Computed values

Task: estimate the DFT-r2SCAN result for In5As2Sb3 [Immm].
Answer: volume of the unit cell 522.8 Å³, number of formula units Z 2 and volume per atom 26.14 Å³

Q: What does PET-OMat-S (machine-learned potential) give for YbCeSe$_{3}$ [No. 63]?
A: The volume of the unit cell (Z = 4) is 533.0 Å³.

Q: What does DFT-r2SCAN give for LaTcO$_{2}$N [No. 62]?
A: The volume of the unit cell (Z = 4) is 250.8 Å³ and the volume per atom is 12.54 Å³.

Q: What does DFT-r2SCAN give for Sn$_{2}$Sb$_{2}$Te$_{2}$Se$_{3}$ [No. 164]?
A: The volume of the unit cell (Z = 1) is 270.5 Å³ and the volume per atom is 30.06 Å³.

Q: What does PBE+D3 give for α-VIr [No. 65]?
A: The volume of the unit cell (8 atoms) is 107.2 Å³.

Task: estimate the LAK result for AlBNAs [No. 156].
Answer: volume of the unit cell (4 atoms) 50.37 Å³

Q: What does DFT-HSE06 give for PdGaO$_{2}$ [No. 166]?
A: The volume of the unit cell (hexagonal axes) is 135.0 Å³ and the number of formula units Z is 3.

Q: What does r2SCAN+rVV10 give for Ac$_{4}$N$_{2}$S$_{3}$ [No. 58]?
A: The volume of the unit cell (18 atoms) is 463.9 Å³.

Task: estimate the optPBE-vdW result for Nb$_{2}$Cu [No. 194].
Answer: volume of the unit cell 97.85 Å³ and number of atoms in the cell 6

Task: estimate the PET-OMat-S (machine-learned potential) result for SrAuCuGe$_{2}$ [No. 119].
Answer: volume of the unit cell (Z = 2) 205.6 Å³ and volume per atom 20.56 Å³

Task: estimate the HISS result for Pt$_{2}$CuAl [No. 123].
Answer: volume of the unit cell 54.63 Å³, number of formula units Z 1 and volume per atom 13.66 Å³

Task: estimate the TM result for HfTi2Zn [P4/mmm].
Answer: volume of the unit cell 67.99 Å³ and number of formula units Z 1

Q: What does optB88-vdW give for PbWO4 [Cmcm]?
A: The volume of the unit cell is 338.4 Å³ and the number of atoms in the cell is 24.

Task: estimate the DFT-r2SCAN result for Sr$_{2}$ZnNpS$_{5}$ [No. 36].
Answer: volume of the unit cell 868.0 Å³ and number of atoms in the cell 36

Task: estimate the r2SCAN+rVV10 result for Y$_{4}$HgCl$_{12}$ [No. 12].
Answer: volume of the unit cell 1690 Å³ and number of atoms in the cell 68

Task: estimate the PET-OMAD-S (machine-learned potential) result for Al$_{5}$As$_{2}$Sb$_{3}$ [No. 119].
Answer: volume of the unit cell (20 atoms) 530.1 Å³